Computed values

hexagonal SnV4C2Se (#187); PBEsol+DMFT; Sommerfeld parameter γ: 17.800 mJ/(mol K²)
MoSn3Se8 (P3m1); PBEsol+DMFT; Sommerfeld parameter γ: 7.49 mJ/(mol K²)